Calculated properties

compound  symmetry  case  method  result
trigonal ZrSn2S3Se3  P3m1, No. 156  uniaxially strained by +1.5% along [11-20]  PET-MAD-S 1.6+D3(BJ) (machine-learned potential)  lowest optical phonon at the zone centre (negative if imaginary) 21.18 cm⁻¹
monoclinic H8NC3Cl  P21/c, No. 14  uniaxially strained by -1.2% along [010]  r²SCAN  lowest optical phonon at the zone centre (negative if imaginary) 34.18 cm⁻¹; mean electronic relative permittivity 2.453; long-wavelength refractive index (mean over directions) 1.566
hexagonal GdHBr2  P63/mmc, No. 194  -  rVV10  lowest optical phonon at the zone centre (negative if imaginary) 18.73 cm⁻¹
Ti7AlN2  Fm-3m  -  GGA-PBEsol  lowest optical phonon at the zone centre (negative if imaginary) 97.45 cm⁻¹
orthorhombic Ba3MgO4  Cmmm, No. 65  -  GGA-PBEsol  lowest optical phonon at the zone centre (negative if imaginary) -190.4 cm⁻¹; mean electronic relative permittivity 4.336; long-wavelength refractive index (mean over directions) 2.082
tetragonal ordered Mg0.5Cd0.5SiP2  I-4, No. 82  (001)-plane biaxial strain: +1.2%  HISS  lowest optical phonon at the zone centre (negative if imaginary) 100.2 cm⁻¹
TiMoPtAl3  Amm2  -  GGA-PBEsol  lowest optical phonon at the zone centre (negative if imaginary) 122.3 cm⁻¹
AlBP2  P3m1  -  GGA-PBEsol  lowest optical phonon at the zone centre (negative if imaginary) 119.5 cm⁻¹; mean lattice thermal conductivity at 300 K 54.98 W/(m K); lattice thermal conductivity across the c axis at 300 K 57.86 W/(m K); lattice thermal conductivity along the c axis at 300 K 49.22 W/(m K); mean lattice thermal conductivity at 300 K with a single isotope of each element 55.77 W/(m K)